Compound  Symmetry  Case  Method  Remark  Result
monoclinic Ca₂LaNbO₆  Pc  La_Nb  r2SCAN with HSE06 band edges  -  E_ZPL (electron capture, initial charge -1) 3.38 eV; lattice reorganization energy λ (e⁻ capture, initial q = -1) 0.76 eV; mean energy of the phonons coupled to electron capture by a center of charge -1 63 meV; classical barrier for nonradiative electron capture in the -1 charge state 2.28 eV; photoluminescence peak energy for radiative recombination of a conduction-band electron with the defect in charge state -1 2.62 eV; 300 K emission peak width (FWHM) for capture of a CBM electron by the -1 charge state 0.56 eV
clinopyroxene CaGe₂O₆Zn  C2/c  N_O, at (0.14, 0.03, 0.02), Wyckoff 8f  r2SCAN with HSE06 band edges  -  E_ZPL (electron capture, initial charge 0) 2.73 eV; lattice reorganization energy λ (e⁻ capture, initial q = 0) 1.37 eV; mean energy of the phonons coupled to electron capture by a center of charge 0 54 meV; Huang–Rhys factor (lower bound) for electron capture in the 0 charge state 25.2; classical barrier for nonradiative electron capture in the 0 charge state 0.34 eV; photoluminescence peak energy for radiative recombination of a conduction-band electron with the defect in charge state 0 1.37 eV
orthorhombic disilicon dinitride oxide (Si₂ON₂)  Cmc2₁  Crᵢ  r2SCAN with HSE06 band edges  -  E_ZPL (electron capture, initial charge +2) 4.47 eV; lattice reorganization energy λ (e⁻ capture, initial q = +2) 1.47 eV; mean energy of the phonons coupled to electron capture by a center of charge +2 61 meV; Huang–Rhys factor (lower bound) for electron capture in the +2 charge state 24.2; classical barrier for nonradiative electron capture in the +2 charge state 1.53 eV; photoluminescence peak energy for radiative recombination of a conduction-band electron with the defect in charge state +2 3.00 eV
orthorhombic platinum tetrafluoride (PtF₄)  Fdd2  Fᵢ  r2SCAN with HSE06 band edges  -  ZPL position for hole capture by a center of charge -1 2.02 eV; E_rel (h⁺ capture at q = -1) 0.32 eV; Eem (radiative h⁺ capture, initial charge -1) 1.69 eV
Sr3ZnPdO6  R-3c  Sr vacancy  r2SCAN with HSE06 band edges  -  E_ZPL (electron capture, initial charge -1) 2.91 eV; lattice reorganization energy λ (e⁻ capture, initial q = -1) 0.71 eV; mean energy of the phonons coupled to electron capture by a center of charge -1 54 meV; Huang–Rhys factor (lower bound) for electron capture in the -1 charge state 13.1; classical barrier for nonradiative electron capture in the -1 charge state 1.71 eV; photoluminescence peak energy for radiative recombination of a conduction-band electron with the defect in charge state -1 2.20 eV
tetragonal AgAl₃As₂Te₂  P4̄m2  Ni_Al, 1d site at (0, 0, 0.5)  r2SCAN+rVV10 with HSE06 band edges  further charges may be stable  ZPL position for hole capture by a center of charge -2 1.15 eV; E_rel (h⁺ capture at q = -2) 0.16 eV; mean phonon energy ħω for hole capture at q = -2 25 meV; lower limit on the Huang–Rhys factor for hole capture by a center of charge -2 6.6; classical barrier height Eb for nonradiative h⁺ capture at q = -2 1.52 eV; Eem (radiative h⁺ capture, initial charge -2) 0.99 eV
monoclinic palladium selenate (PdSeO₄)  C2/c  N_O, at (0.02, 0.23, 0.08), Wyckoff 8f  r2SCAN with HSE06 band edges  -  ZPL position for hole capture by a center of charge -1 2.37 eV; E_rel (h⁺ capture at q = -1) 0.40 eV; mean phonon energy ħω for hole capture at q = -1 63 meV; lower limit on the Huang–Rhys factor for hole capture by a center of charge -1 6.3; classical barrier height Eb for nonradiative h⁺ capture at q = -1 2.46 eV; Eem (radiative h⁺ capture, initial charge -1) 1.97 eV
triclinic S₃Sb₁₆Se₂₁  P1̄  V_Se, on the 2i (0.39, 0.7, 0.71) site  r2SCAN+rVV10 with HSE06 band edges  further charges may be stable  E_ZPL (electron capture, initial charge +1) 0.96 eV; lattice reorganization energy λ (e⁻ capture, initial q = +1) 0.53 eV; mean energy of the phonons coupled to electron capture by a center of charge +1 12 meV; Huang–Rhys factor (lower bound) for electron capture in the +1 charge state 45.9; classical barrier for nonradiative electron capture in the +1 charge state 0.09 eV; photoluminescence peak energy for radiative recombination of a conduction-band electron with the defect in charge state +1 0.43 eV
triclinic C₁₇H₁₇ClN₂O₃  P1̄  V_H, on the 2i (0.14, 0.57, 0.31) site  r2SCAN+rVV10 with HSE06 band edges  further charges may be stable  E_ZPL (electron capture, initial charge +1) 3.10 eV; lattice reorganization energy λ (e⁻ capture, initial q = +1) 0.27 eV; mean energy of the phonons coupled to electron capture by a center of charge +1 104 meV; classical barrier for nonradiative electron capture in the +1 charge state 7.48 eV; photoluminescence peak energy for radiative recombination of a conduction-band electron with the defect in charge state +1 2.83 eV; 300 K emission peak width (FWHM) for capture of a CBM electron by the +1 charge state 0.40 eV
orthorhombic CsTe₃TmZn  Cmcm  Zn_Tm  r2SCAN+rVV10 with HSE06 band edges  further charges may be stable  E_ZPL (electron capture, initial charge 0) 1.63 eV; lattice reorganization energy λ (e⁻ capture, initial q = 0) 0.32 eV; mean energy of the phonons coupled to electron capture by a center of charge 0 14 meV; Huang–Rhys factor (lower bound) for electron capture in the 0 charge state 22.3; classical barrier for nonradiative electron capture in the 0 charge state 1.36 eV; photoluminescence peak energy for radiative recombination of a conduction-band electron with the defect in charge state 0 1.31 eV
Si2SeS3  Cm  Se on S's site, site 2a at 0.62 0 0.32  r2SCAN+rVV10 with HSE06 band edges  -  E_ZPL (electron capture, initial charge +1) 3.30 eV; lattice reorganization energy λ (e⁻ capture, initial q = +1) 0.54 eV; mean energy of the phonons coupled to electron capture by a center of charge +1 39 meV; classical barrier for nonradiative electron capture in the +1 charge state 3.55 eV; photoluminescence peak energy for radiative recombination of a conduction-band electron with the defect in charge state +1 2.76 eV; 300 K emission peak width (FWHM) for capture of a CBM electron by the +1 charge state 0.43 eV
2H-molybdenum(IV) sulfide  P6₃/mmc  Sc_Mo  r2SCAN+rVV10 with HSE06 band edges  further charges may be stable  E_ZPL (electron capture, initial charge 0) 1.30 eV; lattice reorganization energy λ (e⁻ capture, initial q = 0) 0.02 eV; photoluminescence peak energy for radiative recombination of a conduction-band electron with the defect in charge state 0 1.29 eV; 300 K emission peak width (FWHM) for capture of a CBM electron by the 0 charge state 0.07 eV
AgMg2InS4  I-42m  F on S's site  r2SCAN with HSE06 band edges  further charges may be stable  ZPL position for hole capture by a center of charge -1 1.84 eV; E_rel (h⁺ capture at q = -1) 0.69 eV; mean phonon energy ħω for hole capture at q = -1 21 meV; classical barrier height Eb for nonradiative h⁺ capture at q = -1 0.47 eV; Eem (radiative h⁺ capture, initial charge -1) 1.14 eV; emission FWHM at 300 K for hole capture in charge state -1 0.46 eV
Cs3LiTi7O16  P1  O vacancy, site 1a at 0.15 0.44 0.23  r2SCAN with HSE06 band edges  further charges may be stable  ZPL position for hole capture by a center of charge +1 3.54 eV; E_rel (h⁺ capture at q = +1) 1.07 eV; mean phonon energy ħω for hole capture at q = +1 79 meV; lower limit on the Huang–Rhys factor for hole capture by a center of charge +1 13.4; classical barrier height Eb for nonradiative h⁺ capture at q = +1 1.43 eV; Eem (radiative h⁺ capture, initial charge +1) 2.47 eV
C16H12K2O6  P21/c  H vacancy, site 4e at 0.19 0.71 0.24  r2SCAN+rVV10 with HSE06 band edges  -  E_ZPL (electron capture, initial charge +1) 2.63 eV; lattice reorganization energy λ (e⁻ capture, initial q = +1) 1.29 eV; photoluminescence peak energy for radiative recombination of a conduction-band electron with the defect in charge state +1 1.34 eV; 300 K emission peak width (FWHM) for capture of a CBM electron by the +1 charge state 0.76 eV
chromatite (calcium chromate)  -  N_O  r2SCAN with HSE06 band edges  -  E_ZPL (electron capture, initial charge 0) 1.13 eV; lattice reorganization energy λ (e⁻ capture, initial q = 0) 0.60 eV; mean energy of the phonons coupled to electron capture by a center of charge 0 74 meV; Huang–Rhys factor (lower bound) for electron capture in the 0 charge state 8.1; classical barrier for nonradiative electron capture in the 0 charge state 0.12 eV; photoluminescence peak energy for radiative recombination of a conduction-band electron with the defect in charge state 0 0.53 eV
Sr3Ga4O9  P-1  Sr on Ga's site, site 2i at 0.25 0.75 0.44  r2SCAN with HSE06 band edges  -  E_ZPL (electron capture, initial charge 0) 2.62 eV; lattice reorganization energy λ (e⁻ capture, initial q = 0) 1.27 eV; mean energy of the phonons coupled to electron capture by a center of charge 0 46 meV; Huang–Rhys factor (lower bound) for electron capture in the 0 charge state 27.3; classical barrier for nonradiative electron capture in the 0 charge state 0.36 eV; photoluminescence peak energy for radiative recombination of a conduction-band electron with the defect in charge state 0 1.35 eV
alpha-trilithium hexafluoroaluminate  -  Fᵢ  r2SCAN with HSE06 band edges  -  E_ZPL (electron capture, initial charge 0) 7.76 eV; lattice reorganization energy λ (e⁻ capture, initial q = 0) 3.45 eV; photoluminescence peak energy for radiative recombination of a conduction-band electron with the defect in charge state 0 4.31 eV; 300 K emission peak width (FWHM) for capture of a CBM electron by the 0 charge state 1.16 eV
CsNiCl3-type caesium cadmium bromide  -  Se_Br  r2SCAN+rVV10 with HSE06 band edges  -  E_ZPL (electron capture, initial charge 0) 2.42 eV; lattice reorganization energy λ (e⁻ capture, initial q = 0) 0.78 eV; mean energy of the phonons coupled to electron capture by a center of charge 0 15 meV; Huang–Rhys factor (lower bound) for electron capture in the 0 charge state 51.9; classical barrier for nonradiative electron capture in the 0 charge state 0.86 eV; photoluminescence peak energy for radiative recombination of a conduction-band electron with the defect in charge state 0 1.64 eV
cubic MgSe₄Zn₃  P4̄3m  Li_Mg  r2SCAN with HSE06 band edges  further charges may be stable  E_ZPL (electron capture, initial charge 0) 2.20 eV; lattice reorganization energy λ (e⁻ capture, initial q = 0) 0.44 eV; mean energy of the phonons coupled to electron capture by a center of charge 0 25 meV; Huang–Rhys factor (lower bound) for electron capture in the 0 charge state 17.4; classical barrier for nonradiative electron capture in the 0 charge state 1.76 eV; photoluminescence peak energy for radiative recombination of a conduction-band electron with the defect in charge state 0 1.76 eV
monoclinic strontium gallate (SrGa₂O₄)  P2₁/c  Li_Sr, 4e site (0.22, 0.61, 0.23)  hybrid DFT (HSE06)  -  E_ZPL (electron capture, initial charge 0) 3.48 eV; lattice reorganization energy λ (e⁻ capture, initial q = 0) 1.66 eV; mean energy of the phonons coupled to electron capture by a center of charge 0 55 meV; Huang–Rhys factor (lower bound) for electron capture in the 0 charge state 30.4; classical barrier for nonradiative electron capture in the 0 charge state 0.50 eV; photoluminescence peak energy for radiative recombination of a conduction-band electron with the defect in charge state 0 1.82 eV
tetragonal AgInTe₄Zn₂  I4̄2m  Sn_In  r2SCAN+rVV10 with HSE06 band edges  -  ZPL position for hole capture by a center of charge 0 0.99 eV; E_rel (h⁺ capture at q = 0) 0.23 eV; mean phonon energy ħω for hole capture at q = 0 15 meV; lower limit on the Huang–Rhys factor for hole capture by a center of charge 0 14.9; classical barrier height Eb for nonradiative h⁺ capture at q = 0 0.64 eV; Eem (radiative h⁺ capture, initial charge 0) 0.76 eV
GaLiO₆Si₂ clinopyroxene  C2/c  P_Si  r2SCAN with HSE06 band edges  The perfect crystal gains by a distortion that a defect or a carrier set off in another calculation, so it is probably unstable at 0 K, and these numbers are for the undistorted form  ZPL position for hole capture by a center of charge 0 5.47 eV; E_rel (h⁺ capture at q = 0) 2.00 eV; mean phonon energy ħω for hole capture at q = 0 64 meV; lower limit on the Huang–Rhys factor for hole capture by a center of charge 0 31.0; classical barrier height Eb for nonradiative h⁺ capture at q = 0 1.51 eV; Eem (radiative h⁺ capture, initial charge 0) 3.47 eV
Bi4V2O11  P-1  O vacancy, site 2i at 0.44 0.81 0.14  r2SCAN with HSE06 band edges  further charges may be stable  ZPL position for hole capture by a center of charge +1 2.22 eV; E_rel (h⁺ capture at q = +1) 0.62 eV; mean phonon energy ħω for hole capture at q = +1 84 meV; lower limit on the Huang–Rhys factor for hole capture by a center of charge +1 7.3; classical barrier height Eb for nonradiative h⁺ capture at q = +1 1.04 eV; Eem (radiative h⁺ capture, initial charge +1) 1.60 eV
SiO2  I-42d  interstitial H  r2SCAN with HSE06 band edges  -  ZPL position for hole capture by a center of charge 0 4.87 eV; E_rel (h⁺ capture at q = 0) 4.83 eV
orthorhombic Mg₅SSe₄  Immm  Sᵢ  r2SCAN with HSE06 band edges  -  E_ZPL (electron capture, initial charge +1) 2.50 eV; lattice reorganization energy λ (e⁻ capture, initial q = +1) 0.43 eV; mean energy of the phonons coupled to electron capture by a center of charge +1 34 meV; Huang–Rhys factor (lower bound) for electron capture in the +1 charge state 12.7; classical barrier for nonradiative electron capture in the +1 charge state 2.45 eV; photoluminescence peak energy for radiative recombination of a conduction-band electron with the defect in charge state +1 2.06 eV
orthorhombic Ca₂HfO₄  Pbam  V_O, 4g (0.23, 0.04, 0)  r2SCAN with HSE06 band edges  further charges may be stable  ZPL position for hole capture by a center of charge +1 3.11 eV; mean phonon energy ħω for hole capture at q = +1 48 meV; Eem (radiative h⁺ capture, initial charge +1) 1.93 eV
monoclinic B₂S₄Sr  P2₁/c  S_B, 4e site (0.27, 0.73, 0.82)  r2SCAN with HSE06 band edges  further charges may be stable  ZPL position for hole capture by a center of charge -3 2.14 eV; E_rel (h⁺ capture at q = -3) 0.52 eV; mean phonon energy ħω for hole capture at q = -3 33 meV; lower limit on the Huang–Rhys factor for hole capture by a center of charge -3 15.8; classical barrier height Eb for nonradiative h⁺ capture at q = -3 1.27 eV; Eem (radiative h⁺ capture, initial charge -3) 1.62 eV
Sr(SCN)2  C2/c  interstitial H  r2SCAN with HSE06 band edges  -  ZPL position for hole capture by a center of charge -1 2.58 eV; E_rel (h⁺ capture at q = -1) 1.00 eV; mean phonon energy ħω for hole capture at q = -1 55 meV; classical barrier height Eb for nonradiative h⁺ capture at q = -1 0.63 eV; Eem (radiative h⁺ capture, initial charge -1) 1.58 eV; emission FWHM at 300 K for hole capture in charge state -1 0.62 eV
Sr5V3O12F  P63/m  F on O's site, site 12i at 0.09 0.34 0.57  r2SCAN with HSE06 band edges  further charges may be stable  ZPL position for hole capture by a center of charge 0 3.75 eV; E_rel (h⁺ capture at q = 0) 1.31 eV; mean phonon energy ħω for hole capture at q = 0 70 meV; lower limit on the Huang–Rhys factor for hole capture by a center of charge 0 18.8; classical barrier height Eb for nonradiative h⁺ capture at q = 0 1.13 eV; Eem (radiative h⁺ capture, initial charge 0) 2.44 eV
monoclinic Ba₂O₅Y₂  C2/m  V_Ba  r2SCAN with HSE06 band edges  further charges may be stable  E_ZPL (electron capture, initial charge -1) 3.22 eV; lattice reorganization energy λ (e⁻ capture, initial q = -1) 0.94 eV; mean energy of the phonons coupled to electron capture by a center of charge -1 45 meV; Huang–Rhys factor (lower bound) for electron capture in the -1 charge state 21.2; classical barrier for nonradiative electron capture in the -1 charge state 1.38 eV; photoluminescence peak energy for radiative recombination of a conduction-band electron with the defect in charge state -1 2.28 eV
monoclinic Nb₂O₈ZnZr  P2  Nd_Zn  r2SCAN with HSE06 band edges  further charges may be stable  ZPL position for hole capture by a center of charge 0 4.16 eV; E_rel (h⁺ capture at q = 0) 0.82 eV; mean phonon energy ħω for hole capture at q = 0 80 meV; lower limit on the Huang–Rhys factor for hole capture by a center of charge 0 10.2; classical barrier height Eb for nonradiative h⁺ capture at q = 0 3.38 eV; Eem (radiative h⁺ capture, initial charge 0) 3.34 eV